First-principles data

[HSE06] tetragonal Rh2GdSi2 (I4/mmm) (remark: in its own antiferromagnetic order): total spin moment = 0.00 μB per formula unit